DFT results

PET-OMat-S (machine-learned potential) run on MgZnO2 in P3m1, trigonal finished: conventional cell volume (12 atoms) = 147.8 Å³, volume per atom = 12.31 Å³